DFT results

Formula; Symmetry; Method; Result
NbBaF₆; P1̄, No. 2; HSE06; max abs(m) in Nb atomic spheres 0.47 Bohr magnetons
Cu₂Ca₃O₄I₂; I4/mmm, No. 139; HSE06; max abs(m) in Cu atomic spheres 0.66 Bohr magnetons
CsCeCo2Br8; R-3; HSE06; "max abs(m) in Co atomic spheres 2.59 Bohr magnetons; max abs(m) in Ce atomic spheres 1.01 Bohr magnetons"
YbBr3; C2/m; HSE06; max abs(m) in Yb atomic spheres 0.97 Bohr magnetons
Cs4NaHg3F12; Im-3m; HSE06; max abs(m) in Hg atomic spheres 0.11 Bohr magnetons
NiMn2SnO6; P1; HSE06; "max abs(m) in Mn atomic spheres 3.39 Bohr magnetons; max abs(m) in Ni atomic spheres 1.70 Bohr magnetons"
CrLa₂SbO₇; Imma, No. 74; HSE06; max abs(m) in Cr atomic spheres 2.55 Bohr magnetons
Pa₂LiRb₂Se₆; C2/m, No. 12; HSE06; max abs(m) in Pa atomic spheres 0.49 Bohr magnetons
RhNaKCl₆; P312, No. 149; HSE06; max abs(m) in Rh atomic spheres 0.67 Bohr magnetons
MnScIrO6; P-31c; HSE06; "max abs(m) in Mn atomic spheres 2.98 Bohr magnetons; max abs(m) in Ir atomic spheres 0.88 Bohr magnetons; max abs(m) in O atomic spheres 0.19 Bohr magnetons"
Mo₂K₃Cl₉; P6₃/m, No. 176; HSE06; max abs(m) in Mo atomic spheres 1.96 Bohr magnetons
Sn₂MnTlCl₈; P1̄, No. 2; HSE06; max abs(m) in Mn atomic spheres 3.74 Bohr magnetons
CuMg30FeO32; P4/mmm; HSE06; "max abs(m) in Fe atomic spheres 3.37 Bohr magnetons; max abs(m) in Cu atomic spheres 0.77 Bohr magnetons"
AgPdV2S4; P-3m1; HSE06; max abs(m) in V atomic spheres 1.14 Bohr magnetons
MnP₅O₁₅; P2₁/m, No. 11; HSE06; "max abs(m) in Mn atomic spheres 2.55 Bohr magnetons; max abs(m) in O atomic spheres 0.39 Bohr magnetons"
Cr₂Ga₃Y₃O₁₂; Ia3̄d, No. 230; HSE06; max abs(m) in Cr atomic spheres 2.49 Bohr magnetons
CuCd3Br8; C2/m; HSE06; max abs(m) in Cu atomic spheres 0.58 Bohr magnetons
VNaRb₂Br₆; Fm3̄m, No. 225; HSE06; max abs(m) in V atomic spheres 1.83 Bohr magnetons
Cu₂BiLiO₄; P4/nmm, No. 129; HSE06; "max abs(m) in Cu atomic spheres 0.70 Bohr magnetons; max abs(m) in O atomic spheres 0.12 Bohr magnetons"
USrTlCl₆; P3̄1c, No. 163; HSE06; max abs(m) in U atomic spheres 2.72 Bohr magnetons
VCrSc₂O₆; R3, No. 146; HSE06; "max abs(m) in Cr atomic spheres 2.45 Bohr magnetons; max abs(m) in V atomic spheres 1.52 Bohr magnetons"
TcLa₂O₆; P2₁/c, No. 14; HSE06; max abs(m) in Tc atomic spheres 0.51 Bohr magnetons
SrNi₂(AsO₄)₂·2H₂O; C2/m, No. 12; HSE06; max abs(m) in Ni atomic spheres 1.73 Bohr magnetons
MoScO₄; Pbcn, No. 60; HSE06; max abs(m) in Mo atomic spheres 0.52 Bohr magnetons